At the r2SCAN level, LiPbMnTa₂S₅ [P3m1, No. 156] shows a conventional cell volume (10 atoms) of 189.8 Å³.

According to r2SCAN, Sc₃InO₆ [Ia3̄, No. 206] has a conventional cell volume of 976.8 Å³, a number of atoms in the cell of 80 and a volume per atom of 12.21 Å³.

At the PBEsol level, Hf₂FeCo₃Ni₃ [P1, No. 1] shows a conventional cell volume (Z = 1) of 110.7 Å³.

At the r2SCAN level, WMo₂Tc [Fm3̄m, No. 225] shows a conventional cell volume (Z = 4) of 246.2 Å³.

According to r2SCAN, KLaPtO4 [P-421m] has a conventional cell volume (28 atoms) of 416.9 Å³.

At the r2SCAN+rVV10 level, HfBeB4 [Cmmm] shows a conventional cell volume of 202.6 Å³ and a number of atoms in the cell of 24.

At the PET-OMat-S (machine-learned potential) level, ScZrFeCo [P4mm, No. 99] shows a conventional cell volume of 62.55 Å³ and a number of formula units Z of 1.

At the r2SCAN level, La₃BiSn₄O₁₄ [R3̄m, No. 166] shows a conventional cell volume (hexagonal axes) of 918.7 Å³ and a number of atoms in the cell of 66.

At the r2SCAN level, Al2ZrTi [P4mm] shows a conventional cell volume of 71.48 Å³ and a number of formula units Z of 1.

At the PBEsol level, RuSb₄ [P1̄, No. 2] shows a conventional cell volume of 377.3 Å³ and a number of atoms in the cell of 15.

According to rVV10, ordered Si₀.₆Ge₀.₄ [R3̄m, No. 166] has a conventional cell volume (hexagonal axes) of 268.5 Å³ and a number of atoms in the cell of 15.

At the HSE06 level, AcNbO4 [I41/amd] shows a conventional cell volume (24 atoms) of 422.9 Å³.

At the PBEsol level, LuRh₃C [Pm3̄m, No. 221] shows a conventional cell volume of 68.62 Å³ and a number of atoms in the cell of 5.

At the GFN1-xTB (tight binding) level, TiSi₅C₆ [P3m1, No. 156] shows a conventional cell volume (Z = 1) of 135.4 Å³.

At the HSE12 level, ordered Cd₀.₇₅Hg₀.₂₅Te [R3m, No. 160] shows a conventional cell volume (hexagonal axes, 24 atoms) of 843.1 Å³ and a volume per atom of 35.13 Å³.

At the r2SCAN level, Ba₂ThO₄ [Pbam, No. 55] shows a conventional cell volume (Z = 2) of 270.3 Å³ and a volume per atom of 19.31 Å³.

According to PBEsol, YC₈ [P6/mmm, No. 191] has a conventional cell volume (Z = 1) of 92.25 Å³ and a volume per atom of 10.25 Å³.

At the PBEsol level, WZrTi2N2 [Amm2] shows a conventional cell volume (Z = 2) of 153.7 Å³.

According to HSE06, K₂Na₂ThO₄ [C2/m, No. 12] has a conventional cell volume of 335.5 Å³ and a number of atoms in the cell of 18.

At the r2SCAN level, ScZr₄Ni₅Sn₅ [R3m, No. 160] shows a conventional cell volume (hexagonal axes, Z = 3) of 859.5 Å³.

At the PBEsol level, Li₃Ag₃NAs [P3m1, No. 156] shows a conventional cell volume (Z = 1) of 116.9 Å³ and a volume per atom of 14.61 Å³.

At the HSEsol level, Cd₂ZnGaSi₂As₅S [P1, No. 1] shows a conventional cell volume of 270.6 Å³ and a number of atoms in the cell of 12.

According to r2SCAN, Pt₅Al₆ [Immm, No. 71] has a conventional cell volume of 332.1 Å³ and a number of formula units Z of 2.

According to PBEsol, ZrNF [F-43m] (remark: doubtful) has a conventional cell volume (Z = 4) of 136.9 Å³.